We ran rev-vdW-DF2 on orthorhombic LuPt (Cmcm) and found that its unit-cell volume (8 atoms) is 165.4 Å³ and its volume per atom is 20.67 Å³. We ran r2SCAN+rVV10 on orthorhombic germanium (Pbam) and found that its unit-cell volume (16 atoms) is 375.9 Å³ and its volume per atom is 23.49 Å³.